First-principles data

DFT (r2SCAN) gives NbO(PO4) (P4/n) a dimensionless Fröhlich coupling strength for electrons of 3.47, an electron polaron binding energy of 339 meV, a polaron effective mass m*_p (electron) of 6.2 m0 and an average longitudinal optical (LO) phonon energy of 93 meV. r2SCAN+rVV10 and r2SCAN predicts that TiGeSe4 (Cmc21) has a dimensionless Fröhlich coupling strength for electrons of 0.437, an electron polaron binding energy of 11 meV, a polaron effective mass m*_p (electron) of 0.76 m0, an α_h of 0.408, a hole-polaron binding energy E_b of 9.9 meV and a h⁺ polaron eff. mass of 0.59 m0. r2SCAN+rVV10 and r2SCAN predicts that rhombohedral YInS₂ (#160) has a dimensionless Fröhlich coupling strength for electrons of 1.86, an electron polaron binding energy of 49 meV, a polaron effective mass m*_p (electron) of 0.79 m0, an α_h of 1.46, a hole-polaron binding energy E_b of 37 meV and a h⁺ polaron eff. mass of 0.45 m0. r2SCAN+rVV10 and r2SCAN predicts that triclinic As₂Te₂S (#2) has a dimensionless Fröhlich coupling strength for electrons of 0.234, an electron polaron binding energy of 4.6 meV, a polaron effective mass m*_p (electron) of 0.29 m0, an α_h of 0.369, a hole-polaron binding energy E_b of 7.4 meV and a h⁺ polaron eff. mass of 0.88 m0. DFT (r2SCAN) gives tetragonal Al₂CS (#115) a dimensionless Fröhlich coupling strength for electrons of 0.414, an electron polaron binding energy of 32 meV, a polaron effective mass m*_p (electron) of 0.30 m0, an α_h of 0.650 and a hole-polaron binding energy E_b of 51 meV. DFT (r2SCAN) gives orthorhombic Sr₂ZnS₃ (#62) a dimensionless Fröhlich coupling strength for electrons of 1.75, an electron polaron binding energy of 61 meV, a polaron effective mass m*_p (electron) of 0.66 m0, an α_h of 2.58, a hole-polaron binding energy E_b of 92 meV and a h⁺ polaron eff. mass of 1.9 m0. DFT (r2SCAN) predicts that orthorhombic Sr₂ScAlO₅ (#46) has a dimensionless Fröhlich coupling strength for electrons of 2.53, an electron polaron binding energy of 163 meV, a polaron effective mass m*_p (electron) of 0.92 m0, an α_h of 3.82, a hole-polaron binding energy E_b of 253 meV and an average longitudinal optical (LO) phonon energy of 62 meV. DFT (r2SCAN) predicts that monoclinic MgTi₂O₅ (magnesium dititanate) (#4) has a dimensionless Fröhlich coupling strength for electrons of 4.25, an electron polaron binding energy of 395 meV, an α_h of 3.90, a hole-polaron binding energy E_b of 366 meV and an average longitudinal optical (LO) phonon energy of 88 meV. DFT (r2SCAN) predicts that tetragonal BaPb₂IF₅ (#129) has a dimensionless Fröhlich coupling strength for electrons of 3.26, an electron polaron binding energy of 100 meV, a polaron effective mass m*_p (electron) of 0.91 m0, an α_h of 6.00 and an average longitudinal optical (LO) phonon energy of 29 meV. DFT (r2SCAN) predicts that Ba2ZnO3 (C2/c) has a dimensionless Fröhlich coupling strength for electrons of 2.06, an electron polaron binding energy of 103 meV, a polaron effective mass m*_p (electron) of 0.57 m0, an α_h of 6.68 and an average longitudinal optical (LO) phonon energy of 49 meV. r2SCAN+rVV10 and r2SCAN predicts that YbBr2 (Pbca) has a dimensionless Fröhlich coupling strength for electrons of 1.82, an electron polaron binding energy of 31 meV, a polaron effective mass m*_p (electron) of 0.40 m0 and an average longitudinal optical (LO) phonon energy of 17 meV. r2SCAN+rVV10 and r2SCAN gives K2PtCl4 (P4/mmm) a dimensionless Fröhlich coupling strength for electrons of 3.99, an electron polaron binding energy of 84 meV and an average longitudinal optical (LO) phonon energy of 20 meV. r2SCAN+rVV10 and r2SCAN gives monoclinic Ag₂CdSiTe₃S (#8) a dimensionless Fröhlich coupling strength for electrons of 0.292, an electron polaron binding energy of 6.2 meV, a polaron effective mass m*_p (electron) of 0.14 m0, an α_h of 0.686, a hole-polaron binding energy E_b of 14 meV and a h⁺ polaron eff. mass of 0.70 m0. DFT (r2SCAN) gives Li2Ga2GeS6 (Fdd2) a dimensionless Fröhlich coupling strength for electrons of 2.46, an electron polaron binding energy of 97 meV, a polaron effective mass m*_p (electron) of 2.3 m0, an α_h of 2.23, a hole-polaron binding energy E_b of 88 meV and a h⁺ polaron eff. mass of 1.8 m0. r2SCAN+rVV10 and r2SCAN predicts that ScInS3 (Cmc21) has a dimensionless Fröhlich coupling strength for electrons of 1.80, an electron polaron binding energy of 75 meV, a polaron effective mass m*_p (electron) of 2.0 m0, an α_h of 1.32, a hole-polaron binding energy E_b of 57 meV and a h⁺ polaron eff. mass of 0.94 m0. DFT (r2SCAN) predicts that cubic Ca₆GeO₈ (#225) has a dimensionless Fröhlich coupling strength for electrons of 1.90, an electron polaron binding energy of 139 meV, a polaron effective mass m*_p (electron) of 0.61 m0, an α_h of 4.13, a hole-polaron binding energy E_b of 314 meV and an average longitudinal optical (LO) phonon energy of 72 meV. DFT (r2SCAN) gives monoclinic Ca₂Ag₃AsO₆ (#12) a dimensionless Fröhlich coupling strength for electrons of 0.931, an electron polaron binding energy of 62 meV, a polaron effective mass m*_p (electron) of 0.57 m0, an α_h of 1.79, a hole-polaron binding energy E_b of 121 meV and a h⁺ polaron eff. mass of 2.4 m0. DFT (r2SCAN) predicts that ABW-type CsAlSiO₄ has a dimensionless Fröhlich coupling strength for electrons of 3.49, an electron polaron binding energy of 145 meV, a polaron effective mass m*_p (electron) of 0.93 m0 and an average longitudinal optical (LO) phonon energy of 39 meV. r2SCAN+rVV10 and r2SCAN predicts that rhombohedral ZrS₂ (zirconium(IV) sulfide) (#166) has a dimensionless Fröhlich coupling strength for electrons of 1.32, an electron polaron binding energy of 52 meV, a polaron effective mass m*_p (electron) of 0.68 m0, an α_h of 1.70, a hole-polaron binding energy E_b of 69 meV and a h⁺ polaron eff. mass of 1.3 m0. DFT (r2SCAN) predicts that AgMgPO4 (I-4) has a dimensionless Fröhlich coupling strength for electrons of 2.73, an electron polaron binding energy of 135 meV, a polaron effective mass m*_p (electron) of 0.89 m0, an α_h of 12.8 and an average longitudinal optical (LO) phonon energy of 48 meV. r2SCAN+rVV10 and r2SCAN predicts that BiScSe3 (P21/m) has a dimensionless Fröhlich coupling strength for electrons of 1.33, an electron polaron binding energy of 31 meV, a polaron effective mass m*_p (electron) of 0.79 m0, an α_h of 1.25, a hole-polaron binding energy E_b of 29 meV and a h⁺ polaron eff. mass of 0.69 m0. DFT (r2SCAN) predicts that LaAuO (P4/nmm) has a dimensionless Fröhlich coupling strength for electrons of 0.702, an electron polaron binding energy of 23 meV, an α_h of 0.874, a hole-polaron binding energy E_b of 26 meV and a h⁺ polaron eff. mass of 0.80 m0. DFT (r2SCAN) predicts that half-Heusler TbPtSb has a dimensionless Fröhlich coupling strength for electrons of 0.027, an electron polaron binding energy of 0.45 meV, a polaron effective mass m*_p (electron) of 0.053 m0, an α_h of 0.057, a hole-polaron binding energy E_b of 0.97 meV and a h⁺ polaron eff. mass of 0.25 m0. r2SCAN+rVV10 and r2SCAN gives CaBiCuSe3 (P21/m) a dimensionless Fröhlich coupling strength for electrons of 1.16, an electron polaron binding energy of 27 meV, a polaron effective mass m*_p (electron) of 0.42 m0, an α_h of 3.04 and a hole-polaron binding energy E_b of 74 meV.